Simulation summary

amorphous In68Mg18Al14 oxide; r2SCAN+rVV10 (remark: a learned potential made the glass; this method failed its lab check; its conductivities tend to be low); Allen-Feldman thermal conductivity at 600 K: 0.899 W/m-K
(B₂O₃)₀.₃₇₉(CaO)₀.₆₂₁ glass; r2SCAN+rVV10 (remark: a learned potential made the glass; this method failed its lab check; its conductivities tend to be low); Allen-Feldman thermal conductivity at 600 K: 0.820 W/m-K
(TiO₂)₀.₆₃(Nb₂O₅)₀.₂₁₉(Ta₂O₅)₀.₁₅₁ glass; r2SCAN+rVV10 (remark: a learned potential made the glass; this method failed its lab check; its conductivities tend to be low); Allen-Feldman thermal conductivity at 100 K: 0.416 W/m-K; Allen-Feldman thermal conductivity at 150 K: 0.586 W/m-K; Allen-Feldman thermal conductivity at 200 K: 0.709 W/m-K; Allen-Feldman thermal conductivity at 250 K: 0.799 W/m-K; Allen-Feldman thermal conductivity at 400 K: 0.950 W/m-K; Allen-Feldman thermal conductivity at 500 K: 1.00 W/m-K
Ge₃₉Si₁₁S₅₀ glass; r2SCAN+rVV10 (remark: a learned potential made the glass; this method failed its lab check; its conductivities tend to be low); Allen-Feldman thermal conductivity at 600 K: 0.247 W/m-K
22.8PbO-5.8Bi₂O₃-13Al₂O₃-58.5SiO₂ glass (mol%); r2SCAN+rVV10 (remark: a learned potential made the glass; this method failed its lab check; its conductivities tend to be low); Allen-Feldman thermal conductivity at 600 K: 0.728 W/m-K
amorphous Si93H7 at 2.303 g/cm³; r2SCAN+rVV10 (remark: a learned potential made the glass; this method failed its lab check; its conductivities tend to be low); Allen-Feldman thermal conductivity at 600 K: 0.777 W/m-K
(HfO₂)₀.₅₉(TiO₂)₀.₄₁ glass; r2SCAN+rVV10 (remark: a learned potential made the glass; this method failed its lab check; its conductivities tend to be low); Allen-Feldman thermal conductivity at 600 K: 1.07 W/m-K
Si₆₄N₃₆ glass (at.%, mass density 2.362 g cm⁻³); r2SCAN+rVV10 (remark: a learned potential made the glass; this method failed its lab check; its conductivities tend to be low); Allen-Feldman thermal conductivity at 100 K: 0.407 W/m-K; Allen-Feldman thermal conductivity at 150 K: 0.588 W/m-K; Allen-Feldman thermal conductivity at 200 K: 0.705 W/m-K; Allen-Feldman thermal conductivity at 250 K: 0.782 W/m-K; Allen-Feldman thermal conductivity at 400 K: 0.898 W/m-K; Allen-Feldman thermal conductivity at 500 K: 0.932 W/m-K
(Ta₂O₅)₀.₂₂₇(HfO₂)₀.₄₂₉(GeO₂)₀.₂₇(WO₃)₀.₀₇₄ glass; r2SCAN+rVV10 (remark: a learned potential made the glass; this method failed its lab check; its conductivities tend to be low); Allen-Feldman thermal conductivity at 600 K: 0.756 W/m-K
amorphous Hf91Sc9 oxynitride with 29% N; r2SCAN+rVV10 (remark: a learned potential made the glass; this method failed its lab check; its conductivities tend to be low); Allen-Feldman thermal conductivity at 100 K: 0.408 W/m-K; Allen-Feldman thermal conductivity at 150 K: 0.559 W/m-K; Allen-Feldman thermal conductivity at 200 K: 0.677 W/m-K; Allen-Feldman thermal conductivity at 250 K: 0.765 W/m-K; Allen-Feldman thermal conductivity at 400 K: 0.909 W/m-K; Allen-Feldman thermal conductivity at 500 K: 0.953 W/m-K
amorphous Ge28Sb16Te29Se27; r2SCAN+rVV10 (remark: a learned potential made the glass; this method failed its lab check; its conductivities tend to be low); Allen-Feldman thermal conductivity at 600 K: 0.151 W/m-K